## VCoSi [F-43m], at 600 K
r²SCAN results
κ_lat: 27 W/mK
isotope-pure lattice thermal conductivity (LTC): 28 W/mK
phonon thermal conductivity for a grain size of 100 nm: 19 W/mK
lattice thermal diffusivity αL: 9.0 mm²/s
volumetric heat capacity at constant volume: 3.05 MJ/(m³ K)
heat-capacity-weighted anharmonic linewidth (% of frequency): 0.57

## TiMoZn4 [P4/mmm]
WC results
electronic density of states near the Fermi level (within about 0.2 eV): 0.461 states/eV per atom

## MnTeSe [P3m1]
r²SCAN+rVV10 results
absolute local spin moment on Mn including SOC: 3.51 Bohr magnetons
absolute local spin moment on Te including SOC: 0.25 Bohr magnetons
spin contribution to the total magnetic moment with SOC: 3.12 μB per formula unit

## Mg4TeSe2S [P-4m2], Ni on Mg's site, site 2g at 0 0.5 0.15, in the growth that favours it most
r²SCAN+rVV10 with HSE06 band edges results
ΔEf(q = +2) with the Fermi energy at the VBM: 1.12 eV
ΔEf(q = +1) with the Fermi energy at the VBM: 0.80 eV
ΔEf(q = 0) with the Fermi energy at the VBM: 1.01 eV
ΔEf(q = -1) with the Fermi energy at the VBM: 3.07 eV
ΔEf(q = -2) with the Fermi energy at the VBM: 6.74 eV

## ZnAlPSe [R3m], electrons
HSE06+SOC results
S at carrier concentration 1e+18 cm⁻³ and T = 300 K: -468 uV/K
S at carrier concentration 1e+19 cm⁻³ and T = 300 K: -273 uV/K
S at carrier concentration 1e+20 cm⁻³ and T = 300 K: -107 uV/K
S at carrier concentration 1e+21 cm⁻³ and T = 300 K: -34 uV/K

## Nb2Si [P-62m]
r²SCAN results
imaginary part of the interband dielectric function at 3 eV: 17
imaginary part of the interband dielectric function at 5 eV: 12

## hemimorphite (Zn4Si2O7(OH)2·H2O)
r²SCAN results
energy spacing of the two uppermost valence bands: 0.06 eV

## Mg5ZnO6 [P-3m1]
r²SCAN results
remark: without LO-TO splitting
ω_max(Γ): 697 cm⁻¹

## Ca2Au [C2/m]
r²SCAN results
visible light transmittance of a 10 nm film: 55 %
hyperbolic spectral bandwidth Δ(ħω): 0.00 eV
mean interband ε″ (800–2500 nm): 32

## Na7Al2Sb5 [P21/m]
r²SCAN+SOC results
spin splitting ΔEVB: 0.00 meV
coefficient α of the SOC-induced valence-band spin splitting: 0.00 eV Å
spin-splitting energy ΔE (CB): 0.00 meV
conduction-band spin-splitting coefficient α: 0.00 eV Å

## Cs2PbS2 [P21/c]
r²SCAN+rVV10 results
energy spacing of the two uppermost valence bands: 0.13 eV

## Ba2ZrF8 [Pnma]
r²SCAN results
square root of the per-axis mean-square displacement (MSD) of Ba at 298 K: 0.096 angstrom
square root of the per-axis mean-square displacement (MSD) of Zr at 298 K: 0.080 angstrom
square root of the per-axis mean-square displacement (MSD) of F at 298 K: 0.120 angstrom

## SrV4O9 [P4/n], at 600 K
r²SCAN+U results
median group velocity of heat-carrying phonons along the direction of lowest thermal conductivity: 1.9 km/s
median phonon lifetime (heat-carrying modes, minimum-κ direction): 4.0 ps

## ordered Sn0.0625Ge0.0625Si0.875 [I-4m2], neutral silicon monovacancy (next to 1 Ge and 3 Si), 32-atom cell, from the pure elements
MACE-MPA-0 (machine-learned potential) results
defect formation enthalpy ΔHf: 2.4 eV

## C10H12IN3O [P-1]
r²SCAN+rVV10 results
energy above the convex hull: 166 meV/atom
E_coh: 4.76 eV atom⁻¹
calculated density: 1.91 g cm⁻³
formation energy E_f calculated with spin–orbit coupling (SOC): -0.173 eV atom⁻¹

## CoRh2 [P-3m1]
r²SCAN results
electric field gradient Vzz at Co: -3.00 ×10²¹ V/m²
cobalt electric field gradient (EFG) asymmetry parameter: 0.00
absolute value of the nuclear quadrupole coupling constant of cobalt: 30.4 MHz
highest ν_NQR(Co): 6.52 MHz

## tricalcium aluminate [I4/mmm], substitutional iron impurity at the aluminum site, in the growth that favours it most
r²SCAN with HSE06 band edges results
ΔEf(q = -1) with the Fermi energy at the VBM: 3.08 eV
ΔEf(q = -2) with the Fermi energy at the VBM: 6.87 eV
ΔEf(q = -3) with the Fermi energy at the VBM: 11.10 eV

## Li2NpCl6 [P42/mnm]
r²SCAN+U results
V/N: 24 Å³/atom

## NiVO4 [Imma]
r²SCAN+U shifted to the HSE06 gap results
theoretical offset of the absorption onset above the band gap: 0.43 eV
photon energy hν at the 10 per micron onset of direct absorption: 2.55 eV
direct absorption coefficient at 589 nm: 0.50 per μm
ideal solar cell efficiency for a 0.5 μm thick absorber with direct absorption only: 14.9 %

## AsTeSe4 (1 1 -1) [C2/m]
r²SCAN+D4 results
surface formation energy: 0.2 J/m^2

## CsKCa2Bi2 [P4mm]
r²SCAN+rVV10 results
electric field gradient Vzz at Cs: 0.36 ×10²¹ V/m²
cesium electric field gradient (EFG) asymmetry parameter: 0.00
absolute value of the nuclear quadrupole coupling constant of cesium: 0.030 MHz
highest ν_NQR(Cs): 0.006 MHz
electric field gradient Vzz at K: -0.18 ×10²¹ V/m²
potassium electric field gradient (EFG) asymmetry parameter: 0.00

## Cd0.375Mg0.625S0.9375Te0.0625/Zn0.5Mg0.5S0.5Se0.5, (001) orientation, at the in-plane lattice constant of GaAs
HSE06+SOC results
conduction band offset of the second layer with respect to the first layer: 0.368 eV
valence band offset of the first layer with respect to the second layer: 0.104 eV
theoretical Eg(first layer): 2.769 eV
theoretical Eg(second layer): 3.241 eV

## ZnSnP2 (100) with a tetragonal YSi2 (001) overlayer
r²SCAN+rVV10 results
d_min (film–substrate): 2.31 angstrom
interface dipole: -0.175 eV

## ZrS2Br2 [C2/m]
r²SCAN+D3(BJ)-ATM results
total (electronic + ionic) dielectric constant: 7